Simulation summary

optB88-vdW predicts that cubic InIr2Sc in Fm-3m has a conventional cell volume of 269.5 Å³, a number of formula units Z of 4 and a volume per atom of 16.84 Å³.
SevenNet-0 (machine-learned potential) gives fcc gallium a cell volume (4 atoms) of 75.60 Å³.
r2SCAN meta-GGA gives rhombohedral In5N2PAs2 in R3m a unit cell volume (hexagonal axes) of 671.0 Å³, a number of formula units Z of 3 and a volume per atom of 22.37 Å³.
DFT (PBEsol) gives double perovskite BiLuBa2O6 a unit cell volume (40 atoms) of 616.4 Å³ and a volume per atom of 15.41 Å³.
PET-OMat-S (machine-learned potential) predicts that tetragonal ZnNiFe2P in P4/mmm (remark: not the ground state) has a conventional cell volume of 71.62 Å³ and a number of atoms in the cell of 5.
r2SCAN meta-GGA gives tetragonal Ga3Au4MnCa2 in P-4m2 a conventional cell volume (Z = 1) of 204.2 Å³.
DFT (PBE) gives C14 Be2V a unit cell volume (Z = 4) of 116.3 Å³.
r2SCAN meta-GGA predicts that trigonal ordered Si0.5Sn0.5 in P3m1 has a cell volume V (20 atoms) of 543.3 Å³ and a volume per atom of 27.17 Å³.